* Sr2Mg6In3 (P-62m, No. 189): r²SCAN Re ε_r at 633 nm wavelength -6.9, imaginary permittivity ε″ at 633 nm 14
* 2H-NbSe2 (P63/mmc), (0001) surface, ending in Se over Nb: r2SCAN+rVV10 displacement of surface selenium atoms away from the middle of the slab 0.01 angstrom
* C12H17NS2 (P21): r2SCAN+rVV10 atomic volume 9 Å³/atom
* BaRh2O4 (Pmmn, No. 59): r²SCAN convex hull distance ΔE_hull 1 meV atom⁻¹, E_coh 5.04 eV/atom, crystallographic density D_x 6.73 g/cm3